DFT (r2SCAN) run on La5Sn3 [P63/mcm, #193], (0001)-oriented surface, top layer La3Sn3, then 2 La finished: vacuum work function = 3.4 eV
hybrid DFT (HSE06) run on Mn2VO4 [Cm] finished: calculated bandgap energy = 1.1 eV
hybrid DFT (HSE06) run on BaRuCuGe2 [I-4m2, #119] finished: lowest zone-centre optic mode frequency (negative when imaginary) = 87.45 cm⁻¹
DFT (r2SCAN) run on CaCu2O4 [Pmna, #53] finished: one-dimensional rms displacement of Ca atoms at 298 K = 0.085 Å, one-dimensional rms displacement of Cu atoms at 298 K = 0.077 Å, one-dimensional rms displacement of O atoms at 298 K = 0.090 Å
DFT (r2SCAN) run on Zr2Fe3Al [R-3m] finished: D(EF) = 0.78 per eV per atom
DFT (r2SCAN) run on Nb2Cr2C3 [C2/m, #12], (101)-oriented surface finished: E_surf = 2.0 J/m²
DFT (r2SCAN) run on ZnSc8Ti9N18 [P4/mmm, #123] finished: crystal density = 4.98 g/cm³, energy relative to competing phases = 58 meV atom⁻¹, cohesive energy of the solid = 6.41 eV atom⁻¹, Fermi-level density of states = 0.24 per eV per atom
DFT (r2SCAN) run on Ba3Ag2Sn2 [C2/m, #12] finished: minimum silver–tin bond distance d_min = 2.92 Å, minimum barium–silver bond distance d_min = 3.40 Å
r²SCAN+U run on CmVO3 [Pnma, #62] finished: E_above_hull = 0.0 meV atom⁻¹, crystal density = 9.72 g/cm³, total magnetic moment = 5 μB per formula unit, formation enthalpy with spin-orbit coupling = -3.122 eV atom⁻¹
optB86b-vdW run on BaMgCu2 [P63/mmc, #194], point defect Ag(Cu), 1 in 16 (remark: doubtful: it includes the strain energy of another functional's geometry) finished: substitution energy = -0.3 eV
r²SCAN with spin–orbit coupling run on HfCrZn4 [F-43m, #216] finished: hafnium orbital moment m_orb for S ∥ a = -0.054 μB, chromium orbital moment m_orb for S ∥ a = -0.054 μB
r²SCAN+rVV10 run on monolayer WS2 on W(110) finished: work per unit area to rigidly separate the interface = 1.541 J/m², sheet-to-surface distance = 2.379 Å, WF of the contact = 4.904 eV, vacuum level change (sheet-covered minus bare surface) = -0.375 eV